Simulation summary

[r²SCAN] TbTm3P4O16 in Cm: formation energy relative to the convex hull = 2 meV/atom, theoretical density = 6.23 g cm⁻³
[r²SCAN] Cu2La2P3 in C2/m: spectral reflectance R(λ) at 450 nm = 42 %, spectral reflectance R(λ) at 550 nm = 44 %, spectral reflectance R(λ) at 633 nm = 41 %, spectral reflectance R(λ) at 650 nm = 42 %